Computed values

Compound  Functional  Cell volume V (Z = 4) [Å³]
L21 ScPd2In  PBEsol  272.8